DFT results

Calculations on orthorhombic EuCd₂ [Imma, #74] with r²SCAN yield an intraband plasma frequency of 2.67 eV, a square root of the mean-square Fermi velocity of 3.17 ×10⁵ m/s, a ρ0 × λ of 25.4 ×10⁻¹⁶ Ω m², a min. plasma freq. of 2.42 eV, a maximum plasma energy ħω_p of 2.99 eV and a figure of merit ρλ along the optimal transport axis of 22.6 ×10⁻¹⁶ Ω m². With HSE06 with spin–orbit coupling, we obtain for conduction electrons in monoclinic Sc₂O₃ a Seebeck coefficient at 300 K and a carrier concentration of 1e+18 cm⁻³ of -560 μV/K, a Seebeck coefficient at 300 K and a carrier concentration of 1e+19 cm⁻³ of -364 μV/K, a Seebeck coefficient at 300 K and a carrier concentration of 1e+20 cm⁻³ of -181 μV/K and a Seebeck coefficient at 300 K and a carrier concentration of 1e+21 cm⁻³ of -72 μV/K. Calculations on a ScAlN₂(010) (Pmc2₁) [wurtzite (10-10)]/CdAs₂O₆(10-12) (P-31m) stack with r²SCAN+rVV10 with HSE06 band edges yield a valence-band offset (ScAlN₂ minus CdAs₂O₆) of 2.39 eV and a conduction-band offset (ScAlN₂ minus CdAs₂O₆) of 2.38 eV. With PBEsol, we obtain for tetragonal SrAcGaO₄ [I4mm, #107] a cell volume per atom of 13.7 Å³/atom. With HSE06, we obtain for Zn2SnGeN4 [Pmn21] a computed smallest direct gap of 1.94 eV, a bandgap calculated with spin–orbit coupling (SOC) of 1.94 eV and a computed Eg^dir (with SOC) of 1.94 eV. With r²SCAN with spin–orbit coupling, we obtain for orthorhombic CaCuScSeS₂ [Cmcm, #63] (remark: The undoped crystal's own electrons and holes change the coefficient by 10 μV/K or more up to 10¹⁸ per cm³ at 900 K, and the second set's often at heavier doping and lower temperature too. Those values hang on the gap, and on giving electrons and holes the same relaxation time. r2SCAN usually makes a gap too narrow. HSE06 gives these bands a gap of 1.64 eV) an intrinsic Seebeck coefficient at 600 K with DOS scattering of -138 μV/K and an intrinsic Seebeck coefficient at 900 K with DOS scattering of -120 μV/K. With G0W0+BSE, we obtain for tetragonal NaGaGeO₄ [I-4, #82] a binding energy Eb of the lowest-energy direct exciton of 0.863 eV, a spectral position of the lowest-energy bright exciton of 5.997 eV and a refractive index n at 589 nm with electron-hole interaction of 1.662. With r²SCAN, we obtain for rhombohedral MgNbNi₂Sn₂ [R3m, #160] an average volume of magnesium atoms by Bader partitioning of 6.1 Å³, an average volume of niobium atoms by Bader partitioning of 16.0 Å³, an average volume of nickel atoms by Bader partitioning of 18.0 Å³ and an average volume of tin atoms by Bader partitioning of 25.3 Å³. Calculations on orthorhombic GdPS [Pnma, #62] with r²SCAN yield a principal EFG component Vzz at the P site of -11.2 ×10²¹ V/m² and an asymmetry parameter η of the P EFG tensor of 0.62. With r²SCAN, we obtain for tetragonal Pt₄Ge [P4/nbm, #125] a calculated density of 17.75 g cm⁻³, an energy above the convex hull of competing phases of 110 meV atom⁻¹, an atomisation energy per atom of 5.47 eV atom⁻¹ and a DOS at the Fermi level of 0.56 per eV per atom. With r²SCAN, we obtain for YCoIrGe2 [I-4m2] an elastic constant C11 of 215 GPa, an elastic constant C12 of 81.7 GPa, an elastic constant C13 of 102 GPa, an elastic constant C33 of 234 GPa, an elastic constant C44 of 80.9 GPa and an elastic constant C66 of 85.0 GPa. With r²SCAN, we obtain for Ba3Ag2Sn2 [C2/m] a ratio of absorption cross-section to particle volume for a small sphere suspended in water at wavelengths of 400 to 700 nm of 23 μm²/μm³ and a ratio of absorption cross-section to particle volume for a small sphere suspended in water at wavelengths of 700 to 1350 nm of 7.3 μm²/μm³. Calculations on monoclinic C₁₃H₁₆O [Cc, #9] with r²SCAN+rVV10 yield an elastic constant C11 of 17.5 GPa, an elastic constant C12 of 8.9 GPa, an elastic constant C13 of 9.2 GPa, an elastic constant C22 of 22.7 GPa, an elastic constant C23 of 8.9 GPa and an elastic constant C33 of 21.8 GPa. Calculations on Ag2AlSbS4 [P1] with HSE06 yield a computed smallest direct gap of 2.17 eV, a bandgap calculated with spin–orbit coupling (SOC) of 1.79 eV and a computed Eg^dir (with SOC) of 2.10 eV. With r²SCAN+rVV10, we obtain for Ge₄As₂Te₇(0001) (R-3m) on Bi₂Se₃(0001) (R-3m) an interface separation energy of 0.327 J m⁻², a shortest distance across the interface of 3.74 Å and a potential step due to the interface dipole of -0.203 eV. Calculations on monoclinic LaIn₃Se₆ [P2₁/m, #11] with r²SCAN+rVV10 yield an average electron effective mass of 0.14 mₑ. Calculations on a random alloy of Ca0.75Sc0.25Cu2Si2 [I4/mmm] with r²SCAN yield a cell volume per atom of 15.6 Å³/atom. With r²SCAN, we obtain for rhombohedral Ag₃MoO₃F₃ [R3, #146] an electron polaron coupling constant α of 4.52, a polaron binding energy for electrons of 135 meV, a Fröhlich electron-phonon coupling parameter for holes of 8.83 and an effective longitudinal optical phonon frequency of 29 meV. With r²SCAN, we obtain for triclinic Cs₂CdCr₄O₁₄·2H₂O [P-1, #2] an elastic constant C24 of -0.2 GPa, an elastic constant C25 of 0.7 GPa, an elastic constant C26 of -0.5 GPa, an elastic constant C34 of 4.2 GPa, an elastic constant C35 of -2.0 GPa and an elastic constant C36 of 0.1 GPa. With r²SCAN, we obtain for Ba2Pd2Ga3 [C2/m] a principal EFG component Vzz at the Ba site of -20.2 ×10²¹ V/m², an asymmetry parameter η of the Ba EFG tensor of 0.51, a Ba quadrupolar coupling constant CQ (absolute value) of 115 MHz, a highest nuclear quadrupole resonance frequency of barium of 60.0 MHz, a principal EFG component Vzz at the Pd site of 8.99 ×10²¹ V/m² and an asymmetry parameter η of the Pd EFG tensor of 0.59. Calculations on tetragonal Fr₂PdF₄ [P4/mmm, #123] with r²SCAN yield an E_hull of 0.0 meV atom⁻¹, a calculated density of 5.69 g cm⁻³ and a SOC-corrected formation energy of -2.332 eV atom⁻¹. Calculations on tetragonal ZnGaAlTe₄ [I-4, #82] (calculated at 300 K) with r²SCAN+rVV10 yield a cubic force at classical thermal amplitudes (% of harmonic) of 19, a percentage share of four-phonon interactions in the scattering of heat-conducting phonons of 8 and a percentage of κ_lat carried by phonon coherences of 1. Calculations on hexagonal Y₂AgAuTe [P-6m2, #187] (at a pressure of 3 GPa) with HISS yield a minimum optical phonon frequency ω_min at the Γ point (imaginary modes negative) of 53.23 1/cm. Calculations on Ti₂GaN(0001) (P6₃/mmc) on OsAs₂(001) (Pnnm), lattice match 2 with r²SCAN+rVV10 (remark: this method failed a lab check: work of separation) yield an interface separation energy of 4.76 J m⁻². Calculations on orthorhombic HfRh₅ [Cmmm, #65] (+3% (100) biaxial strain) with PBEsol yield a computed band gap Eg of 0.00 eV. With PBEsol, we obtain for the tetragonal Tl₂MnSnTe₄(100) surface [I-42m, #121] (8.4 Å thick film) (remark: not the ground state) a surface energy σ of 0.20 J m⁻². With r²SCAN+rVV10, we obtain for β-Nb₃Cl₈ [R-3m, #166] an energy separation to the next valence band of the same spin of 0.92 eV. With r²SCAN+U, we obtain for KFe(CO3)(PO4) [P21] an effective electron mass at 7° to the a direction of 38 mₑ. Calculations on SiO₂(101) (P4₁2₁2) on SeO₂(100) (P4₂/mbc) with r²SCAN+rVV10 yield an interface separation energy of 2.11 J m⁻², a shortest distance across the interface of 1.66 Å and a potential step due to the interface dipole of 0.76 eV. With r²SCAN, we obtain for monoclinic LaAm₂N₃ [C2/m, #12] a computed band gap Eg of 0.00 eV. Calculations on Li2MgNb4O8 [P2/m] (temperature: 300, grain: 20) with r²SCAN yield a κL along the highest-κ direction at 300 K (r2SCAN, BTE) of 26.15 W/m·K, a mean κ_lat at 300 K with no phonon–isotope scattering (r2SCAN phonon BTE) of 17.77 W/m·K, a τ_4ph⁻¹/τ_tot⁻¹ for heat-carrying modes (r2SCAN-BTE, T = 300 K) of 12.0 %, a thermal-conductivity-weighted median phonon mean free path at 300 K from r2SCAN BTE calculations of 28.2 nm, an a-axis lattice thermal conductivity at 300 K (r2SCAN, phonon BTE) of 21.04 W/m·K and a lattice contribution to the thermal conductivity along b at 300 K (Boltzmann transport, r2SCAN meta-GGA) of 26.15 W/m·K. With r²SCAN with spin–orbit coupling, we obtain for valence-band holes in tetragonal Cs₃PtH₅ [P4/mbm, #127] a maximum S²σ/τ at 300 K of 3.5 ×10¹⁰ W/(m K² s), a maximum S²σ/τ at 600 K of 9.2 ×10¹⁰ W/(m K² s) and a maximum S²σ/τ at 900 K of 15 ×10¹⁰ W/(m K² s).